compound	space group	functional	first-stage gravimetric Mg uptake capacity [%]
Zr2S	P63/mmc, no. 194	r2SCAN	11.3